Calculated properties

| Compound | Symmetry | Theory | Result |
|---|---|---|---|
| Sr₄OI₆ | #186 | r2SCAN+rVV10 | rms vibrational amplitude of strontium in the c direction at 298 K 0.123 Å; rms vibrational amplitude of strontium in a direction perpendicular to c at 298 K 0.130 Å; rms vibrational amplitude of oxygen in the c direction at 298 K 0.114 Å; rms vibrational amplitude of oxygen in a direction perpendicular to c at 298 K 0.110 Å; rms vibrational amplitude of iodine in the c direction at 298 K 0.137 Å; rms vibrational amplitude of iodine in a direction perpendicular to c at 298 K 0.132 Å |
| Ba₂Bi₂O₂S₃ | #12 | r2SCAN+rVV10 | rms displacement of Ba along the a axis at 298 K 0.096 Å; √⟨u_b²⟩ of Ba at 298 K 0.095 Å; rms vibrational amplitude of barium in the c direction at 298 K 0.107 Å; rms displacement of Bi along the a axis at 298 K 0.106 Å; √⟨u_b²⟩ of Bi at 298 K 0.101 Å; rms vibrational amplitude of bismuth in the c direction at 298 K 0.095 Å |
| Sr₂PdPtO₆ | #148 | DFT (r2SCAN) | rms vibrational amplitude of oxygen in the c direction at 298 K 0.163 Å; rms vibrational amplitude of oxygen in a direction perpendicular to c at 298 K 0.108 Å |
| AlPS₄ | #112 | r2SCAN+rVV10 | rms vibrational amplitude of aluminum in the c direction at 298 K 0.163 Å; rms vibrational amplitude of aluminum in a direction perpendicular to c at 298 K 0.126 Å; rms vibrational amplitude of phosphorus in the c direction at 298 K 0.138 Å; rms vibrational amplitude of phosphorus in a direction perpendicular to c at 298 K 0.114 Å; rms vibrational amplitude of sulfur in the c direction at 298 K 0.165 Å; rms vibrational amplitude of sulfur in a direction perpendicular to c at 298 K 0.138 Å |
| MnFeTi₂O₆ | #1 | r2SCAN+U | rms displacement of Ti along the a axis at 298 K 0.065 Å; √⟨u_b²⟩ of Ti at 298 K 0.064 Å; rms vibrational amplitude of titanium in the c direction at 298 K 0.067 Å; rms displacement of O along the a axis at 298 K 0.074 Å; √⟨u_b²⟩ of O at 298 K 0.075 Å; rms vibrational amplitude of oxygen in the c direction at 298 K 0.078 Å |
| CuSn(NH3)2(OH)6 | P-1 | r2SCAN+rVV10 | rms displacement of O along the a axis at 298 K 0.114 Å; √⟨u_b²⟩ of O at 298 K 0.116 Å; rms vibrational amplitude of oxygen in the c direction at 298 K 0.135 Å |
| Al₂Te₂Se | #44 | r2SCAN+rVV10 | rms displacement of Al along the a axis at 298 K 0.112 Å; √⟨u_b²⟩ of Al at 298 K 0.108 Å; rms vibrational amplitude of aluminum in the c direction at 298 K 0.115 Å; rms displacement of Te along the a axis at 298 K 0.103 Å; √⟨u_b²⟩ of Te at 298 K 0.107 Å; rms vibrational amplitude of tellurium in the c direction at 298 K 0.111 Å |
| PrTaO4 | P21/c | DFT (r2SCAN) | rms displacement of O along the a axis at 298 K 0.086 Å; √⟨u_b²⟩ of O at 298 K 0.084 Å; rms vibrational amplitude of oxygen in the c direction at 298 K 0.078 Å |
| Sr₃CaTe₄ | #65 | r2SCAN+rVV10 | rms displacement of Te along the a axis at 298 K 0.104 Å; √⟨u_b²⟩ of Te at 298 K 0.104 Å; rms vibrational amplitude of tellurium in the c direction at 298 K 0.104 Å |
| δ-CsPbI₃ | #62 | r2SCAN+rVV10 | rms displacement of Cs along the a axis at 298 K 0.184 Å; √⟨u_b²⟩ of Cs at 298 K 0.172 Å; rms vibrational amplitude of cesium in the c direction at 298 K 0.174 Å; rms displacement of Pb along the a axis at 298 K 0.161 Å; √⟨u_b²⟩ of Pb at 298 K 0.142 Å; rms vibrational amplitude of lead in the c direction at 298 K 0.157 Å |
| CrSnO(BO₃) | #62 | r2SCAN+U | rms displacement of Cr along the a axis at 298 K 0.066 Å; √⟨u_b²⟩ of Cr at 298 K 0.054 Å; rms vibrational amplitude of chromium in the c direction at 298 K 0.061 Å; rms displacement of Sn along the a axis at 298 K 0.081 Å; √⟨u_b²⟩ of Sn at 298 K 0.079 Å; rms vibrational amplitude of tin in the c direction at 298 K 0.071 Å |
| InAl₂N₃ | #36 | DFT (r2SCAN) | rms displacement of In along the a axis at 298 K 0.061 Å; √⟨u_b²⟩ of In at 298 K 0.062 Å; rms vibrational amplitude of indium in the c direction at 298 K 0.067 Å; rms displacement of Al along the a axis at 298 K 0.057 Å; √⟨u_b²⟩ of Al at 298 K 0.057 Å; rms vibrational amplitude of aluminum in the c direction at 298 K 0.060 Å |
| LaCuSe₂ | #14 | DFT (r2SCAN) | rms displacement of La along the a axis at 298 K 0.095 Å; √⟨u_b²⟩ of La at 298 K 0.083 Å; rms vibrational amplitude of lanthanum in the c direction at 298 K 0.092 Å; rms displacement of Cu along the a axis at 298 K 0.119 Å; √⟨u_b²⟩ of Cu at 298 K 0.142 Å; rms vibrational amplitude of copper in the c direction at 298 K 0.131 Å |
| TiSi2O6 | C2/c | DFT (r2SCAN) | rms displacement of O along the a axis at 298 K 0.080 Å; √⟨u_b²⟩ of O at 298 K 0.093 Å; rms vibrational amplitude of oxygen in the c direction at 298 K 0.084 Å |
| K₂Mn₃(HPO₃)₄ | #166 | r2SCAN+U | rms vibrational amplitude of phosphorus in the c direction at 298 K 0.098 Å; rms vibrational amplitude of phosphorus in a direction perpendicular to c at 298 K 0.082 Å; rms vibrational amplitude of oxygen in the c direction at 298 K 0.126 Å; rms vibrational amplitude of oxygen in a direction perpendicular to c at 298 K 0.105 Å |
| CaNi2Fe(PO4)3 | Imma | r2SCAN+U | rms displacement of Ca along the a axis at 298 K 0.126 Å; √⟨u_b²⟩ of Ca at 298 K 0.116 Å; rms vibrational amplitude of calcium in the c direction at 298 K 0.085 Å; rms displacement of Ni along the a axis at 298 K 0.070 Å; √⟨u_b²⟩ of Ni at 298 K 0.064 Å; rms vibrational amplitude of nickel in the c direction at 298 K 0.074 Å |
| HfZr₂Pt₄Sb₄ | #121 | DFT (r2SCAN) | rms vibrational amplitude of antimony in the c direction at 298 K 0.071 Å; rms vibrational amplitude of antimony in a direction perpendicular to c at 298 K 0.072 Å |
| AgGaTeS | #9 | r2SCAN+rVV10 | rms displacement of Ag along the a axis at 298 K 0.167 Å; √⟨u_b²⟩ of Ag at 298 K 0.171 Å; rms vibrational amplitude of silver in the c direction at 298 K 0.170 Å; rms displacement of Ga along the a axis at 298 K 0.116 Å; √⟨u_b²⟩ of Ga at 298 K 0.116 Å; rms vibrational amplitude of gallium in the c direction at 298 K 0.112 Å |
| Rb₂K₂BeAs₂ | #166 | r2SCAN+rVV10 | rms vibrational amplitude of arsenic in the c direction at 298 K 0.151 Å; rms vibrational amplitude of arsenic in a direction perpendicular to c at 298 K 0.173 Å |
| YRhTeO₆ | #163 | DFT (r2SCAN) | rms vibrational amplitude of oxygen in the c direction at 298 K 0.081 Å; rms vibrational amplitude of oxygen in a direction perpendicular to c at 298 K 0.075 Å |
| Y6MnSi2S14 | P3 | DFT (r2SCAN) | rms vibrational amplitude of yttrium in the c direction at 298 K 0.094 Å; rms vibrational amplitude of yttrium in a direction perpendicular to c at 298 K 0.085 Å; rms vibrational amplitude of manganese in the c direction at 298 K 0.117 Å; rms vibrational amplitude of manganese in a direction perpendicular to c at 298 K 0.089 Å; rms vibrational amplitude of silicon in the c direction at 298 K 0.071 Å; rms vibrational amplitude of silicon in a direction perpendicular to c at 298 K 0.083 Å |
| Ca2ScVO6 | P21/c | DFT (r2SCAN) | rms displacement of V along the a axis at 298 K 0.071 Å; √⟨u_b²⟩ of V at 298 K 0.072 Å; rms vibrational amplitude of vanadium in the c direction at 298 K 0.070 Å; rms displacement of O along the a axis at 298 K 0.080 Å; √⟨u_b²⟩ of O at 298 K 0.081 Å; rms vibrational amplitude of oxygen in the c direction at 298 K 0.081 Å |
| Tb₃Mn₃Ga₂Si | #189 | DFT (r2SCAN) | rms vibrational amplitude of silicon in the c direction at 298 K 0.079 Å; rms vibrational amplitude of silicon in a direction perpendicular to c at 298 K 0.101 Å |
| ZnC4O4·2H2O | C2/c | DFT (r2SCAN) | rms displacement of Zn along the a axis at 298 K 0.125 Å; √⟨u_b²⟩ of Zn at 298 K 0.143 Å; rms vibrational amplitude of zinc in the c direction at 298 K 0.111 Å; rms displacement of H along the a axis at 298 K 0.181 Å; √⟨u_b²⟩ of H at 298 K 0.216 Å; rms vibrational amplitude of hydrogen in the c direction at 298 K 0.181 Å |